Fd-3m Gd2Ti2O7(100) on Pna21 MgSiN2(010) was studied in r2SCAN+rVV10, where its work of interfacial separation equals 1.75 J m⁻², its shortest interfacial contact distance equals 1.72 Å and its dipole potential step across the interface equals -1.42 eV.
P-62m Pd2Si(11-21) on I4/mmm HfH2(101) was studied in r2SCAN+rVV10, where its work of interfacial separation equals 2.53 J m⁻², its shortest interfacial contact distance equals 1.96 Å and its contact potential difference equals 1.32 eV.
NiAl(110) on MoB2(01−12) (rhombohedral MoB2 structure) was studied in r2SCAN+rVV10, where its work of separation (WoS) equals 2.88 J m⁻², its W<sub>adh</sub> (upper limit 2 × metal surface energy) equals 2.88 J m⁻² and its interfacial separation equals 1.89 Å.
Within r2SCAN+rVV10, a hexagonal C(0001)/cubic LaAlO<sub>3</sub>(110) junction (remark: this method failed a lab check: work of separation) is found to have a work of interfacial separation of 0.35 J m⁻².
a Ta(110)/HfS<sub>3</sub>(001) junction was studied in r2SCAN+rVV10 (remark: this method failed a lab check: work of separation), where its work of interfacial separation equals 3.54 J m⁻².
a Xe(110)/GdTaO<sub>4</sub>(11-1) junction, coincidence cell 3 was studied in r2SCAN+rVV10, where its work of interfacial separation equals 0.143 J m⁻², its shortest interfacial contact distance equals 3.42 Å and its dipole potential step across the interface equals -0.0758 eV.
Within r2SCAN+rVV10, a BaSnO<sub>3</sub>(100)/InGaSb<sub>2</sub>(001) [zincblende (100)] junction is found to have a work of interfacial separation of 1.06 J m⁻² and a shortest interfacial contact distance of 1.96 Å.
Within r2SCAN+rVV10, a TaN(11-20) (P-6m2)/Cu(111) junction is found to have a work of interfacial separation of 3.14 J m⁻², a shortest interfacial contact distance of 2.03 Å and a contact potential difference of -0.401 eV.
a Pb<sub>3</sub>O<sub>4</sub>(110)/hexagonal MoTe<sub>2</sub>(0001) junction was studied in r2SCAN+rVV10, where its work of interfacial separation equals 0.320 J m⁻², its shortest interfacial contact distance equals 3.54 Å and its dipole potential step across the interface equals -0.0696 eV.
Within r2SCAN+rVV10, Pm-3n Mo3Ga(100) on Pnma NiSi(001) is found to have a work of interfacial separation of 4.43 J m⁻², a shortest interfacial contact distance of 2.41 Å and a contact potential difference of -0.402 eV.
Within r2SCAN+rVV10, a cubic CdSe(111)A/MoSe<sub>2</sub>(0001) junction is found to have a work of interfacial separation of 0.333 J m⁻², a shortest interfacial contact distance of 3.27 Å and a dipole potential step across the interface of 0.222 eV.
Within r2SCAN+rVV10, a Sc<sub>3</sub>InN(100)/TiRu(100) junction is found to have a work of interfacial separation of 5.33 J m⁻², a shortest interfacial contact distance of 2.16 Å and a contact potential difference of -0.597 eV.
a Pt(111)/PtCoO<sub>2</sub>(01-12) junction, coincidence cell 3 was studied in r2SCAN+rVV10, where its work of interfacial separation equals 2.44 J m⁻², its shortest interfacial contact distance equals 2.10 Å and its contact potential difference equals 0.799 eV.
a hexagonal YSi<sub>2</sub>(10-11)/InGaSb<sub>2</sub>(100) [zincblende (110)] junction was studied in r2SCAN+rVV10 (remark: this method failed a lab check: work of separation), where its work of interfacial separation equals 0.84 J m⁻².
a NaInS<sub>2</sub>(10-11)/Y<sub>2</sub>Si<sub>2</sub>O<sub>7</sub>(110) junction was studied in r2SCAN+rVV10, where its work of interfacial separation equals 0.686 J m⁻², its shortest interfacial contact distance equals 2.20 Å and its dipole potential step across the interface equals -0.694 eV.
Within r2SCAN+rVV10, a ZrRu(110)/Si<sub>2</sub>N<sub>2</sub>O(010) junction (remark: this method failed a lab check: work of separation) is found to have a work of interfacial separation of 3.05 J m⁻².
a NiSi<sub>2</sub>(110)/CoSi<sub>2</sub>(110) junction, coincidence cell 3 was studied in r2SCAN+rVV10, where its work of interfacial separation equals 3.93 J m⁻², its shortest interfacial contact distance equals 2.23 Å and its contact potential difference equals -0.363 eV.
a LaSeF(0001)/Cu<sub>2</sub>ZnSiS<sub>4</sub>(010) junction was studied in r2SCAN+rVV10, where its work of interfacial separation equals 0.205 J m⁻², its shortest interfacial contact distance equals 2.93 Å and its dipole potential step across the interface equals 0.112 eV.
Within r2SCAN+rVV10, the Cu(001)/TaB(101) (CrB type) interface is found to have a work of separation (WoS) of 3.80 J m⁻², a W<sub>adh</sub> (upper limit 2 × metal surface energy) of 3.80 J m⁻², a Young contact angle θ<sub>Y</sub> of 28 degrees and an interfacial separation of 1.47 Å.
Within r2SCAN+rVV10, a Ru<sub>2</sub>B<sub>3</sub>(10-12)/TiS<sub>2</sub>(0001) junction (remark: this method failed a lab check: work of separation) is found to have a work of interfacial separation of 1.16 J m⁻².
the Pt(001)/Sr-terminated SrZrO<sub>3</sub>(101) (orthorhombic perovskite type) interface was studied in r2SCAN+rVV10 (remark: this method failed a lab check: a work of adhesion's change between two substrates), where its work of separation (WoS) equals 1.54 J m⁻², its W<sub>adh</sub> (upper limit 2 × metal surface energy) equals 1.54 J m⁻² and its Young contact angle θ<sub>Y</sub> equals 113 degrees.
Within r2SCAN+rVV10, a GeAsSe(001)/ZnSiN<sub>2</sub>(010) junction is found to have a work of interfacial separation of 0.65 J m⁻², a shortest interfacial contact distance of 2.55 Å and a dipole potential step across the interface of -1.01 eV.
P4/mbm Nb3Si2(100) on Fm-3m Cu(110), fit 3 was studied in r2SCAN+rVV10, where its work of interfacial separation equals 3.93 J m⁻², its shortest interfacial contact distance equals 2.24 Å and its contact potential difference equals -1.09 eV.
P3121 Te(10-10) on P63/mmc MoTe2(0001) was studied in r2SCAN+rVV10, where its work of interfacial separation equals 0.291 J m⁻², its shortest interfacial contact distance equals 3.54 Å and its dipole potential step across the interface equals 0.0666 eV.